Computed values

La5Ge3 (space group P63/mcm)
functional: RPBE
La spin moment: 0.00 μB